First-principles data

CsLuS$_2$ [R$\bar{3}$m], n-type conduction
functional: HSE06 + spin-orbit coupling
thermoelectric power at 900 K and a carrier density of 1e+18 cm⁻³: -646 uV/K
thermoelectric power at 900 K and a carrier density of 1e+19 cm⁻³: -448 uV/K
thermoelectric power at 900 K and a carrier density of 1e+20 cm⁻³: -254 uV/K
thermoelectric power at 900 K and a carrier density of 1e+21 cm⁻³: -95 uV/K

SbS2 [C2/m], holes
functional: HSE06 + spin-orbit coupling
thermoelectric power at 900 K and a carrier density of 1e+18 cm⁻³: 681 uV/K
thermoelectric power at 900 K and a carrier density of 1e+19 cm⁻³: 483 uV/K
thermoelectric power at 900 K and a carrier density of 1e+20 cm⁻³: 291 uV/K
thermoelectric power at 900 K and a carrier density of 1e+21 cm⁻³: 127 uV/K

zircon-type CaCrO$_4$, n-type conduction
functional: r2SCAN + spin-orbit coupling
thermoelectric power at 900 K and a carrier density of 1e+18 cm⁻³: -691 uV/K
thermoelectric power at 900 K and a carrier density of 1e+19 cm⁻³: -493 uV/K
thermoelectric power at 900 K and a carrier density of 1e+20 cm⁻³: -299 uV/K
thermoelectric power at 900 K and a carrier density of 1e+21 cm⁻³: -129 uV/K

corundum-type In2O3 [R-3c], holes
functional: HSE06 + spin-orbit coupling
thermoelectric power at 900 K and a carrier density of 1e+18 cm⁻³: 937 uV/K
thermoelectric power at 900 K and a carrier density of 1e+19 cm⁻³: 739 uV/K
thermoelectric power at 900 K and a carrier density of 1e+20 cm⁻³: 540 uV/K
thermoelectric power at 900 K and a carrier density of 1e+21 cm⁻³: 343 uV/K

Al$_2$GeSe [I$\bar{4}$2d], hole carriers
functional: r2SCAN + spin-orbit coupling
thermoelectric power at 900 K and a carrier density of 1e+18 cm⁻³: 762 uV/K
thermoelectric power at 900 K and a carrier density of 1e+19 cm⁻³: 565 uV/K
thermoelectric power at 900 K and a carrier density of 1e+20 cm⁻³: 367 uV/K
thermoelectric power at 900 K and a carrier density of 1e+21 cm⁻³: 177 uV/K

zircon-type DyAsO$_4$, hole carriers
functional: HSE
thermoelectric power at 900 K and a carrier density of 1e+18 cm⁻³: 875 uV/K
thermoelectric power at 900 K and a carrier density of 1e+19 cm⁻³: 676 uV/K
thermoelectric power at 900 K and a carrier density of 1e+20 cm⁻³: 478 uV/K
thermoelectric power at 900 K and a carrier density of 1e+21 cm⁻³: 280 uV/K

MgZn$_2$TeO$_6$ [C2/c], n-type conduction
functional: HSE06 + spin-orbit coupling
thermoelectric power at 900 K and a carrier density of 1e+18 cm⁻³: -497 uV/K
thermoelectric power at 900 K and a carrier density of 1e+19 cm⁻³: -301 uV/K
thermoelectric power at 900 K and a carrier density of 1e+20 cm⁻³: -128 uV/K

SrAl$_2$GeO$_6$ [C2/c], hole carriers
functional: r2SCAN + spin-orbit coupling
thermoelectric power at 900 K and a carrier density of 1e+18 cm⁻³: 761 uV/K
thermoelectric power at 900 K and a carrier density of 1e+19 cm⁻³: 562 uV/K
thermoelectric power at 900 K and a carrier density of 1e+20 cm⁻³: 366 uV/K
thermoelectric power at 900 K and a carrier density of 1e+21 cm⁻³: 180 uV/K

YBiO$_3$ [Pnma], n-type conduction
functional: HSE06 + spin-orbit coupling
thermoelectric power at 900 K and a carrier density of 1e+18 cm⁻³: -778 uV/K
thermoelectric power at 900 K and a carrier density of 1e+19 cm⁻³: -580 uV/K
thermoelectric power at 900 K and a carrier density of 1e+20 cm⁻³: -382 uV/K
thermoelectric power at 900 K and a carrier density of 1e+21 cm⁻³: -184 uV/K

PdSnSe$_3$ [C2/m], n-type conduction
functional: r2SCAN + spin-orbit coupling
remark: The undoped crystal's own electrons and holes change the coefficient by 10 μV/K or more up to 10¹⁸ per cm³ at 900 K, and the second set's often at heavier doping and lower temperature too. Those values hang on the gap, and on giving electrons and holes the same relaxation time. r2SCAN usually makes a gap too narrow
thermoelectric power at 900 K and a carrier density of 1e+18 cm⁻³: -471 uV/K
thermoelectric power at 900 K and a carrier density of 1e+19 cm⁻³: -413 uV/K
thermoelectric power at 900 K and a carrier density of 1e+20 cm⁻³: -231 uV/K
thermoelectric power at 900 K and a carrier density of 1e+21 cm⁻³: -108 uV/K

ordered W$_{0.5}$Mo$_{0.5}$Se$_{1.5}$S$_{0.5}$ [P$\bar{6}$m2], hole carriers
functional: r2SCAN + spin-orbit coupling
remark: The undoped crystal's own electrons and holes change the coefficient by 10 μV/K or more up to 10¹⁸ per cm³ at 600 K and up to 10¹⁹ at 900 K, and the second set's often at heavier doping and lower temperature too. Those values, of which some even have their sign reversed, hang on the gap, and on giving electrons and holes the same relaxation time. r2SCAN usually makes a gap too narrow. HSE06 gives these bands a gap of 0.79 eV
thermoelectric power at 900 K and a carrier density of 1e+18 cm⁻³: -30 uV/K
thermoelectric power at 900 K and a carrier density of 1e+19 cm⁻³: 345 uV/K
thermoelectric power at 900 K and a carrier density of 1e+20 cm⁻³: 240 uV/K
thermoelectric power at 900 K and a carrier density of 1e+21 cm⁻³: 107 uV/K

Mg3HgS4 [Pmn21], electrons
functional: HSE06 + spin-orbit coupling
thermoelectric power at 900 K and a carrier density of 1e+18 cm⁻³: -476 uV/K
thermoelectric power at 900 K and a carrier density of 1e+19 cm⁻³: -282 uV/K
thermoelectric power at 900 K and a carrier density of 1e+20 cm⁻³: -115 uV/K

TiGeTe$_4$ [Cmc2$_1$], hole carriers
functional: HSE06 + spin-orbit coupling
thermoelectric power at 900 K and a carrier density of 1e+18 cm⁻³: 145 uV/K
thermoelectric power at 900 K and a carrier density of 1e+19 cm⁻³: 358 uV/K
thermoelectric power at 900 K and a carrier density of 1e+20 cm⁻³: 241 uV/K
thermoelectric power at 900 K and a carrier density of 1e+21 cm⁻³: 94 uV/K

α-AgSbS$_2$ [C2/c], hole carriers
functional: r2SCAN + spin-orbit coupling
thermoelectric power at 900 K and a carrier density of 1e+18 cm⁻³: 779 uV/K
thermoelectric power at 900 K and a carrier density of 1e+19 cm⁻³: 583 uV/K
thermoelectric power at 900 K and a carrier density of 1e+20 cm⁻³: 385 uV/K
thermoelectric power at 900 K and a carrier density of 1e+21 cm⁻³: 190 uV/K

Ba$_3$Ge$_2$B$_6$O$_{16}$ [P$\bar{1}$], hole carriers
functional: r2SCAN + spin-orbit coupling
remark: The holes are so heavy that they may hop rather than move in bands, which the calculation assumes
thermoelectric power at 900 K and a carrier density of 1e+18 cm⁻³: 798 uV/K
thermoelectric power at 900 K and a carrier density of 1e+19 cm⁻³: 599 uV/K
thermoelectric power at 900 K and a carrier density of 1e+20 cm⁻³: 400 uV/K
thermoelectric power at 900 K and a carrier density of 1e+21 cm⁻³: 199 uV/K

Cd$_3$BeO$_4$ [Pmn2$_1$], hole carriers
functional: r2SCAN + spin-orbit coupling
remark: The undoped crystal's own electrons and holes change the coefficient by 10 μV/K or more up to 10¹⁹ per cm³ at 900 K, and the second set's often at heavier doping and lower temperature too. Those values, of which some even have their sign reversed, hang on the gap, and on giving electrons and holes the same relaxation time. r2SCAN usually makes a gap too narrow. HSE06 gives these bands a gap of 1.84 eV
thermoelectric power at 900 K and a carrier density of 1e+18 cm⁻³: -155 uV/K
thermoelectric power at 900 K and a carrier density of 1e+19 cm⁻³: 576 uV/K
thermoelectric power at 900 K and a carrier density of 1e+20 cm⁻³: 418 uV/K
thermoelectric power at 900 K and a carrier density of 1e+21 cm⁻³: 232 uV/K

ordered PbZr$_{0.2}$Ti$_{0.8}$O$_3$ [Cmm2], hole carriers
functional: r2SCAN + spin-orbit coupling
thermoelectric power at 900 K and a carrier density of 1e+18 cm⁻³: 632 uV/K
thermoelectric power at 900 K and a carrier density of 1e+19 cm⁻³: 434 uV/K
thermoelectric power at 900 K and a carrier density of 1e+20 cm⁻³: 242 uV/K
thermoelectric power at 900 K and a carrier density of 1e+21 cm⁻³: 90 uV/K

Tl$_2$C$_2$O$_4$ [P2$_1$/c], hole carriers
functional: r2SCAN + spin-orbit coupling
thermoelectric power at 900 K and a carrier density of 1e+18 cm⁻³: 795 uV/K
thermoelectric power at 900 K and a carrier density of 1e+19 cm⁻³: 596 uV/K
thermoelectric power at 900 K and a carrier density of 1e+20 cm⁻³: 398 uV/K
thermoelectric power at 900 K and a carrier density of 1e+21 cm⁻³: 201 uV/K

SnO(SO4) [C2/c], holes
functional: r2SCAN + spin-orbit coupling
remark: The holes are so heavy that they may hop rather than move in bands, which the calculation assumes
thermoelectric power at 900 K and a carrier density of 1e+18 cm⁻³: 832 uV/K
thermoelectric power at 900 K and a carrier density of 1e+19 cm⁻³: 634 uV/K
thermoelectric power at 900 K and a carrier density of 1e+20 cm⁻³: 435 uV/K
thermoelectric power at 900 K and a carrier density of 1e+21 cm⁻³: 233 uV/K

BaSr3Ti4O12 [P4/mmm], electrons
functional: HSE06 + spin-orbit coupling
thermoelectric power at 900 K and a carrier density of 1e+18 cm⁻³: -745 uV/K
thermoelectric power at 900 K and a carrier density of 1e+19 cm⁻³: -547 uV/K
thermoelectric power at 900 K and a carrier density of 1e+20 cm⁻³: -350 uV/K
thermoelectric power at 900 K and a carrier density of 1e+21 cm⁻³: -164 uV/K

InSbS [Cm], hole carriers
functional: HSE06 + spin-orbit coupling
thermoelectric power at 900 K and a carrier density of 1e+18 cm⁻³: 624 uV/K
thermoelectric power at 900 K and a carrier density of 1e+19 cm⁻³: 429 uV/K
thermoelectric power at 900 K and a carrier density of 1e+20 cm⁻³: 235 uV/K
thermoelectric power at 900 K and a carrier density of 1e+21 cm⁻³: 88 uV/K

La$_6$MoO$_{12}$ [R$\bar{3}$], n-type conduction
functional: HSE06 + spin-orbit coupling
remark: The electrons are so heavy that they may hop rather than move in bands, which the calculation assumes
thermoelectric power at 900 K and a carrier density of 1e+18 cm⁻³: -802 uV/K
thermoelectric power at 900 K and a carrier density of 1e+19 cm⁻³: -603 uV/K
thermoelectric power at 900 K and a carrier density of 1e+20 cm⁻³: -404 uV/K
thermoelectric power at 900 K and a carrier density of 1e+21 cm⁻³: -202 uV/K

Na$_2$SnTeO$_6$ [P2$_1$/c], hole carriers
functional: r2SCAN + spin-orbit coupling
thermoelectric power at 900 K and a carrier density of 1e+18 cm⁻³: 865 uV/K
thermoelectric power at 900 K and a carrier density of 1e+19 cm⁻³: 667 uV/K
thermoelectric power at 900 K and a carrier density of 1e+20 cm⁻³: 468 uV/K
thermoelectric power at 900 K and a carrier density of 1e+21 cm⁻³: 270 uV/K

ordered AgGe$_{0.5}$Si$_{0.5}$Te$_2$ [Fmm2], hole carriers
functional: r2SCAN + spin-orbit coupling
remark: The undoped crystal's own electrons and holes change the coefficient by 10 μV/K or more up to 10¹⁸ per cm³ at 300 K, up to 10¹⁹ at 600 K and up to 10²⁰ at 900 K, and the second set's often at heavier doping and lower temperature too. Those values, of which some even have their sign reversed, hang on the gap, and on giving electrons and holes the same relaxation time. r2SCAN usually makes a gap too narrow. HSE06 gives these bands a gap of 0.41 eV
thermoelectric power at 900 K and a carrier density of 1e+18 cm⁻³: -31 uV/K
thermoelectric power at 900 K and a carrier density of 1e+19 cm⁻³: 20 uV/K
thermoelectric power at 900 K and a carrier density of 1e+20 cm⁻³: 207 uV/K
thermoelectric power at 900 K and a carrier density of 1e+21 cm⁻³: 118 uV/K

SrZn(CO3)2 [R-3], holes
functional: HSE06 + spin-orbit coupling
thermoelectric power at 900 K and a carrier density of 1e+18 cm⁻³: 861 uV/K
thermoelectric power at 900 K and a carrier density of 1e+19 cm⁻³: 663 uV/K
thermoelectric power at 900 K and a carrier density of 1e+20 cm⁻³: 464 uV/K
thermoelectric power at 900 K and a carrier density of 1e+21 cm⁻³: 267 uV/K

K$_4$PbF$_6$ [R$\bar{3}$c], hole carriers
functional: HSE06 + spin-orbit coupling
remark: The holes are so heavy that they may hop rather than move in bands, which the calculation assumes
thermoelectric power at 900 K and a carrier density of 1e+18 cm⁻³: 806 uV/K
thermoelectric power at 900 K and a carrier density of 1e+19 cm⁻³: 607 uV/K
thermoelectric power at 900 K and a carrier density of 1e+20 cm⁻³: 408 uV/K
thermoelectric power at 900 K and a carrier density of 1e+21 cm⁻³: 205 uV/K

BaSrNb4O12 [P4/mmm], electrons
functional: r2SCAN + spin-orbit coupling
thermoelectric power at 900 K and a carrier density of 1e+18 cm⁻³: -715 uV/K
thermoelectric power at 900 K and a carrier density of 1e+19 cm⁻³: -517 uV/K
thermoelectric power at 900 K and a carrier density of 1e+20 cm⁻³: -322 uV/K
thermoelectric power at 900 K and a carrier density of 1e+21 cm⁻³: -140 uV/K

LaYO$_2$Te [I4mm], hole carriers
functional: HSE06 + spin-orbit coupling
thermoelectric power at 900 K and a carrier density of 1e+18 cm⁻³: 759 uV/K
thermoelectric power at 900 K and a carrier density of 1e+19 cm⁻³: 561 uV/K
thermoelectric power at 900 K and a carrier density of 1e+20 cm⁻³: 363 uV/K
thermoelectric power at 900 K and a carrier density of 1e+21 cm⁻³: 167 uV/K

C$_{20}$H$_{12}$FeN$_8$Pt [P$\bar{1}$], hole carriers
functional: r2SCAN + spin-orbit coupling
thermoelectric power at 900 K and a carrier density of 1e+18 cm⁻³: 778 uV/K
thermoelectric power at 900 K and a carrier density of 1e+19 cm⁻³: 581 uV/K
thermoelectric power at 900 K and a carrier density of 1e+20 cm⁻³: 383 uV/K
thermoelectric power at 900 K and a carrier density of 1e+21 cm⁻³: 189 uV/K

LiGa(NH$_2$)$_4$ [P2$_1$], n-type conduction
functional: HSE06 + spin-orbit coupling
thermoelectric power at 900 K and a carrier density of 1e+18 cm⁻³: -541 uV/K
thermoelectric power at 900 K and a carrier density of 1e+19 cm⁻³: -344 uV/K
thermoelectric power at 900 K and a carrier density of 1e+20 cm⁻³: -161 uV/K

CoAs2 [P21/c], holes
functional: r2SCAN + spin-orbit coupling
remark: The undoped crystal's own electrons and holes change the coefficient by 10 μV/K or more up to 10¹⁸ per cm³ at 300 K, up to 10²⁰ at 600 K and up to 10²⁰ at 900 K, and the second set's often at heavier doping and lower temperature too. Those values, of which some even have their sign reversed, hang on the gap, and on giving electrons and holes the same relaxation time. r2SCAN usually makes a gap too narrow. HSE06 gives these bands a gap of 0.28 eV
thermoelectric power at 900 K and a carrier density of 1e+18 cm⁻³: -32 uV/K
thermoelectric power at 900 K and a carrier density of 1e+19 cm⁻³: -16 uV/K
thermoelectric power at 900 K and a carrier density of 1e+20 cm⁻³: 107 uV/K
thermoelectric power at 900 K and a carrier density of 1e+21 cm⁻³: 121 uV/K

TlF3 [Pnma], holes
functional: r2SCAN + spin-orbit coupling
remark: The holes are so heavy that they may hop rather than move in bands, which the calculation assumes
thermoelectric power at 900 K and a carrier density of 1e+18 cm⁻³: 904 uV/K
thermoelectric power at 900 K and a carrier density of 1e+19 cm⁻³: 706 uV/K
thermoelectric power at 900 K and a carrier density of 1e+20 cm⁻³: 508 uV/K
thermoelectric power at 900 K and a carrier density of 1e+21 cm⁻³: 309 uV/K